| formula | space group | system | functional | result |
|---|---|---|---|---|
| ZnSnO3 | R3m | sheet, 3 ML | rev-vdW-DF2 | energy of cleavage 0.45 J/m² |
| Ti4MoMn5 | P4/mmm | - | DFT-r2SCAN | magnetic moment per atom 0.00 μ_B/atom |